Simulation summary

r²SCAN run on Y2CuO4 (100) (space group Cmce, No. 64), top layer half a plane of CuO2, then Y finished: moment within spheres of topmost atoms (Cu) = 0.42 μB
GGA-PBEsol run on Cd3S2Se (space group Imm2, No. 44) finished: formation energy = -0.62 eV/atom
r²SCAN run on Sc6Ni16Ge7 (space group Fm-3m) finished: volume = 13.3 Å³/atom
r²SCAN with HSE06's shift run on Si0.8Mg0.2O0.257N1.029 glass (remark: a learned potential made the glass) finished: computed Tauc gap = 4.866 eV, refractive index at 633 nm = 1.939
r²SCAN run on Hf3RhIr2Al3 (space group P-62m, No. 189) finished: formation energy = -0.98 eV/atom
r²SCAN+rVV10 run on NdPS (space group Pnma), (001) surface finished: surface energy = 0.70 J/m2
HSE06 + spin-orbit coupling run on InAlAs2 (space group R3m, No. 160), hole-type charge carriers finished: Seebeck coefficient at 900 K (doping 1e+18 per cm³) = 604 μV/K, Seebeck coefficient at 900 K (doping 1e+19 per cm³) = 409 μV/K, Seebeck coefficient at 900 K (doping 1e+20 per cm³) = 232 μV/K, Seebeck coefficient at 900 K (doping 1e+21 per cm³) = 99 μV/K
r²SCAN run on Ba2ZnF7 (space group C2/c, No. 15) finished: formation energy = -3.23 eV/atom
r²SCAN run on Ca3UN4 (space group I4/mmm, No. 139) finished: density = 5.84 g/cm³, energy above competing phases = 12 meV/atom, cohesive energy = 5.36 eV/atom
LDA run on FeIr3 (space group P4/mmm, No. 123) finished: net magnetic moment = 0.00 μB/atom
r²SCAN with HSE06 band edges run on Mg4HgS5 (space group R3m, No. 160), Mg_i, at the allowed chemical potentials that minimize its formation energy finished: formation energy with Fermi level at valence band top (charge +2) = -0.45 eV, formation energy with Fermi level at valence band top (charge 0) = 3.36 eV
r²SCAN run on Rh2TiSb (space group I4/mmm) finished: colour CIELAB (L*) = 77, colour CIELAB (a*) = 1, colour CIELAB (b*) = 0.00, colour CIELAB (C*) = 1